Calculated properties

formula  symmetry  system  method  average lattice thermal conductivity at 300 K (BTE, r2SCAN) with the atomic mass of one element changed [W/m-K]  lattice thermal conductivity along the most conductive direction at 300 K (BTE, r2SCAN, atomic mass of one element changed) [W/m-K]  smallest principal component of the lattice thermal conductivity tensor at 300 K from the Boltzmann transport equation with r²SCAN and a modified mass for one element [W/m-K]  ratio of maximum to minimum directional lattice thermal conductivity at 300 K from the Boltzmann transport equation with r2SCAN and an altered atomic mass for one element  κ_lat (avg., isotopically pure, 300 K, r2SCAN-BTE, mass of one element modified) [W/m-K]  mean fractional linewidth ⟨Γ/ω⟩ at T = 300 K from the phonon BTE (r2SCAN, one element assigned a different mass) [%]
tetragonal Ga₂SiTe  I-42d, no. 122  temperature: 300, mass of: Te, mass: 209.0  Boltzmann equation in r2SCAN+rVV10, with Te's mass set to 209  9.91  10.37  9.00  1.15  10.38  0.58
orthorhombic Ba₂La₂O₅  Cmce, no. 64  temperature: 300, mass of: Ba, mass: 87.6  Boltzmann equation in r2SCAN, with Ba's mass set to 87.6  1.80  2.02  1.53  1.32  1.80  5.60